Ni<sub>3</sub>Nb, (0001) slab, t ≈ 13 Å, outermost Nb atoms replaced with V | r²SCAN | density of states within about 0.2 eV of the Fermi level 0.595 states/eV per atom | spin polarisation near the Fermi level 37.93 % | largest spin moment on one atom 1.676 μB